DFT results

r²SCAN predicts that La₂AuZn₅ (#63) has a bare Drude plasma energy of 3.35 eV, a lowest principal unscreened plasma frequency of 2.49 eV, a lowest bulk plasmon energy of 12.41 eV, a plasmonic quality factor −ε1/ε2 at 633 nm of 0.43, an αs (opaque sample) of 34 % and a luminous transmittance T_lum for a 10 nm thin film of 27 %.
r2SCAN+rVV10 predicts that a TiO₂(101) [I4₁/amd]/rhombohedral Bi₂Te₂S(0001) junction has a separation work of 0.252 J/m^2, a smallest cross-interface atomic separation of 3.01 Å and an interface dipole (ID) of 0.162 eV.
r²SCAN gives Pb₂MgUO₆ (#14) an energy above the ground-state hull of 40 meV per atom, an atomization energy per atom of 5.40 eV/atom, a volumetric mass density of 9.09 g/cm³ and a ΔEf with SOC of -2.377 eV/atom.
r²SCAN predicts that WIr2Co (P4/mmm) has a heat of formation of -0.1 eV/atom.
r2SCAN+rVV10 gives a cubic Ta(110)/tetragonal BaAu₂O₄(112) junction (remark: this method failed a lab check: work of separation) a separation work of 7.10 J/m^2.
r2SCAN+rVV10 gives SmBi₃ (#221) a volumetric mass density of 10.75 g/cm³, an energy relative to the most stable decomposition products of 127 meV per atom and a DOS(EF) of 0.54 per eV per atom.
r2SCAN+U gives LiCrW2O8 (C2/c) (at 300 K) a third- to second-order force ratio F3/F2 in percent at classical thermal displacements of 14, a 4ph percentage of the scattering rate of heat-carrying modes of 7 and a coherence contribution to lattice thermal conductivity in percent of 8.
r2SCAN+rVV10 predicts that Fe₅Ru (#12) (remark: doubtful: it includes the strain energy of another functional's geometry) has a heat of formation of 0.0 eV/atom.
r²SCAN gives RbSr₂CdF₈ (#47) an effective mass of holes in the b direction of 1.2 m_0 and a hole effective mass along [100] of 9.1 m_0.
r²SCAN gives Gd-155 Mossbauer data on GdPaO₄ (#166) a Gd isomer shift relative to the SmPd₃ source of 0.60 mm/s, a Gd quadrupole coupling constant of 0.18 mm/s, a Vzz(Gd) of 0.41 ×10²¹ V/m² and a Gd-site field-gradient asymmetry parameter of 0.01.
r2SCAN+SOC gives Li2CaTa2O7 (Pnma) a bandgap (r2SCAN, SOC included) of 3.48 eV.
DD-r2SCANH predicts that ordered AlP₀.₄As₀.₆ (#119) has a theoretical Eg of 2.4 eV.